With PBEsol+DMFT, we obtain for HfMn₂P₂ (I4/mmm) an electronic heat capacity coefficient γ of 10.225 mJ/(mol K²).

Calculations on MoCu₃S₄ (P4̄2m) with PBEsol+DMFT yield an electronic heat capacity coefficient γ of 17.544 mJ/(mol K²).

With PBEsol+DMFT, we obtain for Rh3CuNi4 (Cmmm) an electronic heat capacity coefficient γ of 50.992 mJ/(mol K²).

Calculations on a (001) slab of TiMoSi (Pnma) (t_film = 8.0 Å) with PBEsol+DMFT yield an electronic heat capacity coefficient γ of 4.131 mJ/(mol K²).

With PBEsol+DMFT, we obtain for RuZnO₄ (P2/c) an electronic heat capacity coefficient γ of 11.952 mJ/(mol K²).

Calculations on C11b molybdenum digermanide (MoGe2) (-0.8% uniaxial deformation along [110]) with PBEsol+DMFT yield an electronic heat capacity coefficient γ of 1.419 mJ/(mol K²).

Calculations on AgCu₄CoSn₂ (Pmm2) (-2% equibiaxial strain in (010)) with PBEsol+DMFT yield an electronic heat capacity coefficient γ of 24.120 mJ/(mol K²).

With PBEsol+DMFT, we obtain for WNbSi (Pmmn) an electronic heat capacity coefficient γ of 4.005 mJ/(mol K²).

Calculations on Mo3Fe (Pm-3n) with PBEsol+DMFT yield an electronic heat capacity coefficient γ of 35.400 mJ/(mol K²).

Calculations on CaRhCoP2 (I-4m2) with PBEsol+DMFT yield an electronic heat capacity coefficient γ of 9.710 mJ/(mol K²).

With PBEsol+DMFT, we obtain for Ni₂Co₃ (I4/mmm) an electronic heat capacity coefficient γ of 162.95 mJ/(mol K²).

With PBEsol+DMFT, we obtain for V₂MoS₂Se₄ (P3m1) an electronic heat capacity coefficient γ of 28.089 mJ/(mol K²).

Calculations on D019 WCo₃ (P6₃/mmc) (biaxially strained by +1.6% in the (101̄0) plane, cell otherwise fixed) with PBEsol+DMFT yield an electronic heat capacity coefficient γ of 19.236 mJ/(mol K²).

With PBEsol+DMFT, we obtain for Zr₄CoPdP₂ (Pm) an electronic heat capacity coefficient γ of 13.736 mJ/(mol K²).

With PBEsol+DMFT, we obtain for HfZrNb₂Ga₂ (P4/nmm) an electronic heat capacity coefficient γ of 12.804 mJ/(mol K²).

With PBEsol+DMFT, we obtain for Co₄PdNi (P3m1) an electronic heat capacity coefficient γ of 92.82 mJ/(mol K²).